Q: What does DFT-PBE give for Pb$_2$ZrRuO$_6$ (No. 107) (remark: another spin order may be lower)?
A: The magnetic moment per formula unit is 2.0 μB.

Q: What does DFT-r2SCAN give for RbSn(SO4)2 (P-3)?
A: The magnetic moment per formula unit is 1.00 μB.

Q: What does DFT-PBEsol give for CuZnP$_2$O$_7$ (No. 15) (remark: another spin order may be lower)?
A: The magnetic moment per formula unit is 1.00 μB.

Q: What does r2SCAN+rVV10 give for Se$_3$S (No. 5)?
A: The magnetic moment per formula unit is 0.00 μB.

Q: What does DFT-r2SCAN give for CsSn$_2$ (No. 194)?
A: The magnetic moment per formula unit is 0.00 μB.

Q: What does DFT-r2SCAN give for Mn$_2$CrO$_4$ (No. 15)?
A: The magnetic moment per formula unit is 0.00 μB.

Task: estimate the DFT-r2SCAN result for Zr$_2$N (No. 141).
Answer: magnetic moment per formula unit 0.00 μB

Q: What does DFT-r2SCAN give for Rb$_2$La$_2$IrO$_7$ (No. 167)?
A: The magnetic moment per formula unit is 0.00 μB.

Task: estimate the PBEsol+U result for Cs$_3$RbNi$_2$O$_4$ (No. 38) (remark: another spin order may be lower).
Answer: magnetic moment per formula unit 4.0 μB

Task: estimate the DFT-r2SCAN result for CsNaCo$_4$As$_4$ (No. 123).
Answer: magnetic moment per formula unit 0.00 μB

Q: What does DFT-r2SCAN give for Nb2RhC (P63/mmc)?
A: The magnetic moment per formula unit is 0.00 μB.

Task: estimate the revPBE result for TiBiRu2O6 (R3) (remark: another spin order may be lower).
Answer: magnetic moment per formula unit 0.75 μB